Calculations on FeCoGeO4 (space group Pnma) with r2SCAN meta-GGA yield a magnetic moment per formula unit of 0.00 μB. Calculations on Ta2Ni9Sn (space group P4/mmm) with r2SCAN meta-GGA yield a magnetic moment per formula unit of 0.95 μB. With r2SCAN meta-GGA, we obtain for Hf5ZnSn3 (space group P63/mcm) a magnetic moment per formula unit of 0.00 μB. With GGA-PBE, we obtain for TlCrCl3 (space group C2/c) a magnetic moment per formula unit of 0.00 μB.